Calculations on V₅W₅Ge₂C₈ [R3m, No. 160] (NSP calculation) with r²SCAN yield a density of 10.92 g/cm³, a cohesive energy of 6.91 eV/atom and a states at Fermi level of 0.384 per eV per atom.
Calculations on NbAs [I41md] with r2SCAN+rVV10 yield a density of 7.99 g/cm³, an energy above competing phases of -118 meV/atom, a cohesive energy of 5.73 eV/atom and a states at Fermi level of 0.06 per eV per atom. In experiments on it, the density is 7.93 g/cm³ (tetragonal).
With PBE, we obtain for Al4Si2C5 [R-3m] a density of 3.01 g/cm³, an energy above competing phases of 68 meV/atom and a cohesive energy of 5.71 eV/atom.
Calculations on Li3YF6 [Pmn21] with r²SCAN yield a density of 3.42 g/cm³, an energy above competing phases of 64 meV/atom and a cohesive energy of 5.05 eV/atom.